Within r2SCAN+rVV10, 155Gd Mössbauer spectroscopy of GdOI (P4/nmm) is found to have an isomer shift δ at the Gd site referred to a source embedded in SmPd3 of 0.53 mm/s, a quadrupole coupling eQV_zz at the Gd site of 6.87 mm/s, an electric field gradient V_zz at Gd of 15.6 ×10²¹ V/m² and an EFG asymmetry parameter η at the Gd site of 0.00.
155Gd Mössbauer spectroscopy of Na2Gd2MgSi4O12F2 (P21/c) was studied in r²SCAN, where its isomer shift δ at the Gd site referred to a source embedded in SmPd3 equals 0.54 mm/s, its quadrupole coupling eQV_zz at the Gd site equals 7.49 mm/s, its electric field gradient V_zz at Gd equals 17.0 ×10²¹ V/m² and its EFG asymmetry parameter η at the Gd site equals 0.48.
Within r2SCAN+rVV10, 155Gd Mössbauer spectroscopy of RaGdCl5 (C2/c) is found to have an isomer shift δ at the Gd site referred to a source embedded in SmPd3 of 0.61 mm/s, a quadrupole coupling eQV_zz at the Gd site of 4.10 mm/s, an electric field gradient V_zz at Gd of 9.32 ×10²¹ V/m² and an EFG asymmetry parameter η at the Gd site of 0.98.
Within r²SCAN, the 155Gd Mössbauer spectrum of GdPu2H8 (Immm) is found to have an isomer shift δ at the Gd site referred to a source embedded in SmPd3 of 0.52 mm/s, a quadrupole coupling eQV_zz at the Gd site of 3.68 mm/s, an electric field gradient V_zz at Gd of 8.36 ×10²¹ V/m² and an EFG asymmetry parameter η at the Gd site of 0.26.